Computed values

According to HSE06+SOC, n-type carriers in HgP2 [Pna21] has a thermoelectric power at 900 K and a carrier density of 1e+18 cm⁻³ of -715 μV K⁻¹, a thermoelectric power at 900 K and a carrier density of 1e+19 cm⁻³ of -517 μV K⁻¹, a thermoelectric power at 900 K and a carrier density of 1e+20 cm⁻³ of -322 μV K⁻¹ and a thermoelectric power at 900 K and a carrier density of 1e+21 cm⁻³ of -146 μV K⁻¹.
According to r2SCAN+SOC, electrons in ZnGa3ON3 [P1] has a thermoelectric power at 900 K and a carrier density of 1e+18 cm⁻³ of -426 μV K⁻¹, a thermoelectric power at 900 K and a carrier density of 1e+19 cm⁻³ of -235 μV K⁻¹ and a thermoelectric power at 900 K and a carrier density of 1e+20 cm⁻³ of -86 μV K⁻¹.
According to HSE06+SOC, n-type carriers in Sr2Zn2O2SeS [P3m1] has a thermoelectric power at 900 K and a carrier density of 1e+18 cm⁻³ of -478 μV K⁻¹, a thermoelectric power at 900 K and a carrier density of 1e+19 cm⁻³ of -284 μV K⁻¹ and a thermoelectric power at 900 K and a carrier density of 1e+20 cm⁻³ of -116 μV K⁻¹.
At the r2SCAN+SOC level, holes in Ca6AlN5 [P63/mcm] (remark: The undoped crystal's own electrons and holes change the coefficient by 10 μV/K or more up to 10¹⁹ per cm³ at 900 K, and the second set's often at heavier doping and lower temperature too. Those values, of which some even have their sign reversed, hang on the gap, and on giving electrons and holes the same relaxation time. r2SCAN usually makes a gap too narrow) shows a thermoelectric power at 900 K and a carrier density of 1e+18 cm⁻³ of -316 μV K⁻¹, a thermoelectric power at 900 K and a carrier density of 1e+19 cm⁻³ of 524 μV K⁻¹, a thermoelectric power at 900 K and a carrier density of 1e+20 cm⁻³ of 404 μV K⁻¹ and a thermoelectric power at 900 K and a carrier density of 1e+21 cm⁻³ of 212 μV K⁻¹.
According to r2SCAN+SOC, n-type carriers in BiGaO3 [P4mm] has a thermoelectric power at 900 K and a carrier density of 1e+18 cm⁻³ of -521 μV K⁻¹, a thermoelectric power at 900 K and a carrier density of 1e+19 cm⁻³ of -324 μV K⁻¹ and a thermoelectric power at 900 K and a carrier density of 1e+20 cm⁻³ of -146 μV K⁻¹.
At the r2SCAN+SOC level, n-type carriers in antiperovskite Sc3InC [Pm-3m] (remark: The undoped crystal's own electrons and holes change the coefficient by 10 μV/K or more up to 10²⁰ per cm³ at 300 K, up to 10²⁰ at 600 K and up to 10²¹ at 900 K, and the second set's often at heavier doping and lower temperature too. Those values hang on the overlap, and on giving electrons and holes the same relaxation time. r2SCAN can close a real gap. HSE06 gives these bands no gap) shows a thermoelectric power at 900 K and a carrier density of 1e+18 cm⁻³ of -11 μV K⁻¹, a thermoelectric power at 900 K and a carrier density of 1e+19 cm⁻³ of -13 μV K⁻¹, a thermoelectric power at 900 K and a carrier density of 1e+20 cm⁻³ of -30 μV K⁻¹ and a thermoelectric power at 900 K and a carrier density of 1e+21 cm⁻³ of -94 μV K⁻¹.
At the r2SCAN+SOC level, n-type carriers in Gd2S3-type yttrium oxide [Pnma] shows a thermoelectric power at 900 K and a carrier density of 1e+18 cm⁻³ of -588 μV K⁻¹, a thermoelectric power at 900 K and a carrier density of 1e+19 cm⁻³ of -391 μV K⁻¹, a thermoelectric power at 900 K and a carrier density of 1e+20 cm⁻³ of -201 μV K⁻¹ and a thermoelectric power at 900 K and a carrier density of 1e+21 cm⁻³ of -60 μV K⁻¹.
According to r2SCAN+SOC, holes in GaTeCl [Pnnm] has a thermoelectric power at 900 K and a carrier density of 1e+18 cm⁻³ of 631 μV K⁻¹, a thermoelectric power at 900 K and a carrier density of 1e+19 cm⁻³ of 434 μV K⁻¹, a thermoelectric power at 900 K and a carrier density of 1e+20 cm⁻³ of 248 μV K⁻¹ and a thermoelectric power at 900 K and a carrier density of 1e+21 cm⁻³ of 108 μV K⁻¹.
According to HSE06+SOC, holes in Zr2NiP2 [P63/mmc] has a thermoelectric power at 900 K and a carrier density of 1e+18 cm⁻³ of -24 μV K⁻¹, a thermoelectric power at 900 K and a carrier density of 1e+19 cm⁻³ of -24 μV K⁻¹, a thermoelectric power at 900 K and a carrier density of 1e+20 cm⁻³ of -22 μV K⁻¹ and a thermoelectric power at 900 K and a carrier density of 1e+21 cm⁻³ of -2 μV K⁻¹.
According to r2SCAN+SOC, n-type carriers in GaAl2As3 [Cc] has a thermoelectric power at 900 K and a carrier density of 1e+18 cm⁻³ of -654 μV K⁻¹, a thermoelectric power at 900 K and a carrier density of 1e+19 cm⁻³ of -456 μV K⁻¹, a thermoelectric power at 900 K and a carrier density of 1e+20 cm⁻³ of -267 μV K⁻¹ and a thermoelectric power at 900 K and a carrier density of 1e+21 cm⁻³ of -124 μV K⁻¹.
At the HSE06+SOC level, n-type carriers in 2H-aluminum nitride shows a thermoelectric power at 900 K and a carrier density of 1e+18 cm⁻³ of -486 μV K⁻¹, a thermoelectric power at 900 K and a carrier density of 1e+19 cm⁻³ of -291 μV K⁻¹ and a thermoelectric power at 900 K and a carrier density of 1e+20 cm⁻³ of -123 μV K⁻¹.
According to HSE06+SOC, holes in Y2ZnPtO6 [P21/c] has a thermoelectric power at 900 K and a carrier density of 1e+18 cm⁻³ of 757 μV K⁻¹, a thermoelectric power at 900 K and a carrier density of 1e+19 cm⁻³ of 559 μV K⁻¹, a thermoelectric power at 900 K and a carrier density of 1e+20 cm⁻³ of 361 μV K⁻¹ and a thermoelectric power at 900 K and a carrier density of 1e+21 cm⁻³ of 168 μV K⁻¹.
At the HSE06+SOC level, holes in Zr2N2S [P-3m1] shows a thermoelectric power at 900 K and a carrier density of 1e+18 cm⁻³ of 556 μV K⁻¹, a thermoelectric power at 900 K and a carrier density of 1e+19 cm⁻³ of 360 μV K⁻¹, a thermoelectric power at 900 K and a carrier density of 1e+20 cm⁻³ of 182 μV K⁻¹ and a thermoelectric power at 900 K and a carrier density of 1e+21 cm⁻³ of 76 μV K⁻¹.
According to r2SCAN+SOC, electrons in Ba(OH)2 [P21/c] has a thermoelectric power at 900 K and a carrier density of 1e+18 cm⁻³ of -532 μV K⁻¹, a thermoelectric power at 900 K and a carrier density of 1e+19 cm⁻³ of -335 μV K⁻¹ and a thermoelectric power at 900 K and a carrier density of 1e+20 cm⁻³ of -154 μV K⁻¹.
At the r2SCAN+SOC level, holes in Ga2SiS [I-42d] shows a thermoelectric power at 900 K and a carrier density of 1e+18 cm⁻³ of 772 μV K⁻¹, a thermoelectric power at 900 K and a carrier density of 1e+19 cm⁻³ of 574 μV K⁻¹, a thermoelectric power at 900 K and a carrier density of 1e+20 cm⁻³ of 376 μV K⁻¹ and a thermoelectric power at 900 K and a carrier density of 1e+21 cm⁻³ of 183 μV K⁻¹.
At the r2SCAN+SOC level, holes in B-type scandium oxide [C2/m] shows a thermoelectric power at 900 K and a carrier density of 1e+18 cm⁻³ of 806 μV K⁻¹, a thermoelectric power at 900 K and a carrier density of 1e+19 cm⁻³ of 608 μV K⁻¹, a thermoelectric power at 900 K and a carrier density of 1e+20 cm⁻³ of 411 μV K⁻¹ and a thermoelectric power at 900 K and a carrier density of 1e+21 cm⁻³ of 227 μV K⁻¹.
At the HSE06+SOC level, n-type carriers in calcium chromate [I41/amd] shows a thermoelectric power at 900 K and a carrier density of 1e+18 cm⁻³ of -679 μV K⁻¹, a thermoelectric power at 900 K and a carrier density of 1e+19 cm⁻³ of -481 μV K⁻¹, a thermoelectric power at 900 K and a carrier density of 1e+20 cm⁻³ of -287 μV K⁻¹ and a thermoelectric power at 900 K and a carrier density of 1e+21 cm⁻³ of -119 μV K⁻¹.